## tetragonal RaTe2 (space group No. 140)
r²SCAN+rVV10 shifted to the HSE06 gap results
real part of the refractive index at 589 nm with the electric field perpendicular to c: 3.33
RI at 589 nm (along c): 2.59

## monoclinic C8H5F (space group No. 14)
r²SCAN+rVV10 shifted to the HSE06 gap results
refractive index (589 nm, nearly ⊥ ab plane): 1.54
refractive index along the b axis at 589 nm: 1.99
index of refraction at 589 nm along a principal axis tilted 4° from a: 2.04